Simulation summary

- WMoCo8Al2 [P3m1, #156]: r2SCAN meta-GGA (remark: another spin order may be lower) total magnetic moment 13.66 μB per formula unit
- WPtAg [P4/nmm, #129]: DFT (PBEsol) magnetic moment 0.00 μB/formula unit
- Mo19FeSi40 [C222, #21]: r2SCAN meta-GGA magnetic moment per formula unit 1.82 μB
- AgCuZnSiS4 [I-4, #82]: r²SCAN+rVV10 magnetic moment 0.00 μB/formula unit
- Ba3Ag4Bi4 [Immm, #71]: r²SCAN+rVV10 total magnetization 0.00 μB per formula unit
- MoReTe4 [P-6m2, #187]: PBE+D3(BJ) (remark: another spin order may be lower) total magnetic moment per formula unit 0.56 μB
- BaTa4O11 [P6_322, #182]: r²SCANh magnetic moment 0.00 μB per formula unit
- Mn3FePd2 [P4/mmm]: WC (remark: another spin order may be lower) total spin moment per formula unit 11.18 μB
- CaMgZnAs2 [P3m1]: r2SCAN meta-GGA total magnetic moment 0.00 μB per formula unit
- LaInGa2O6 [P-31m, #162]: r2SCAN meta-GGA magnetic moment 0.00 μB per formula unit
- CdI2-type MnI2: B3LYP (remark: it relaxed far from the starting structure; in its own antiferromagnetic order) net magnetic moment 0.00 μB/formula unit
- EuCrO3 [Pnma, #62]: DFT (PBEsol) (remark: not the ground state) total spin moment 9.0 μB per formula unit
- MgIn2S4 [Fd-3m, #227]: HSEsol total magnetic moment per formula unit 0.00 μB
- MnSn2 [I4/mcm]: BEEF-vdW (remark: in its own antiferromagnetic order) total magnetic moment 0.00 μB per formula unit
- Ba6N3I2Cl [P-3m1, #164]: r2SCAN meta-GGA net moment 0.00 μB/formula unit
- KSH [P2_1/m, #11]: r2SCAN meta-GGA net magnetic moment 0.00 μB per formula unit
- TiVCr [I4mm]: r2SCAN meta-GGA total magnetic moment per formula unit 0.00 μB
- L12 Ni3Fe: LAK total spin moment per formula unit 5.49 μB
- Cu2In2O5 [P6_3/mmc, #194]: DFT (PBE) (remark: another spin order may be lower) net magnetic moment 1.97 μB per formula unit
- Cs3Ca2F7 [P4/mmm, #123]: r²SCAN+rVV10 total magnetic moment 0.00 μB/formula unit
- TaNbCo4Al2 [P4/mmm, #123]: OFR2 (remark: another spin order may be lower) magnetic moment 4.0 μB per formula unit
- CsThAgPo3 [P2_1/m, #11]: r²SCAN+rVV10 total magnetic moment 0.00 μB per formula unit
- Lu6Co2Sn [Immm]: DFT (PBE) total magnetization 0.00 μB per formula unit
- LaNdGa2O6 [P2_1/m, #11]: r2SCAN meta-GGA (remark: 4f moments left out) magnetic moment 0.00 μB/formula unit